First-principles data

Q: What does r²SCAN give for NbCoAu (Cmcm)?
A: The shear modulus is 62.3 GPa, the Young's modulus is 168 GPa, the Poisson ratio is 0.34, the density is 12.6 g/cm³, the hydrostatic bulk modulus is 177 GPa and the universal anisotropy index is 0.69.

Task: estimate the LDA (VWN) result for Hf₂Cr₃Mn (R3̄m).
Answer: calculated band gap 0.0 eV

Q: What does r²SCAN give for the 119Sn Mössbauer effect in Pt₃CuSn (C2/c)?
A: The isomer shift against CaSnO3 or SnO2 (Sn) is 1.20 mm/s, the quadrupole splitting (Sn) is 0.50 mm/s, the field gradient Vzz (Sn) is -5.89 ×10²¹ V/m² and the field gradient's asymmetry (Sn) is 0.35.

Q: What does LDA give for CoOF (P4₁2₁2) (↑↓↑↓ spin order) (remark: doubtful)?
A: The energy relative to the parallel start is -26.90 meV per Co atom.

Task: estimate the r2SCAN+rVV10 result for Se₅₆Ge₂₆Te₁₈ glass (remark: a learned potential made the glass).
Answer: density 4.45 g/cm³

Q: What does r²SCAN give for Ga₂GeO₄ (Ama2) (for T = 300 K)?
A: The lattice thermal conductivity (a) is 3.5 W/(m K), the lattice thermal conductivity (b) is 3.8 W/(m K) and the lattice thermal conductivity (c) is 6.4 W/(m K).

Q: What does r²SCAN give for Tl₂UTe₂O₈ (P1̄)?
A: The electrons per atom (filled shells, O 2p) is 4.7 and the band centre from the valence band top (filled shells, O 2p) is -2.57 eV.

Q: What does r²SCAN give for Ta₄Ni₂C (Fd3̄m) (remark: metallic, and in good metals electrons carry most of the heat)?
A: The bulk over shear modulus is 2.13, the longitudinal sound speed is 5.24 km/s, the transverse sound speed is 2.82 km/s, the mean sound speed is 3.15 km/s, the Debye temperature is 389 K and the minimum lattice thermal conductivity is 1.0 W/(m K).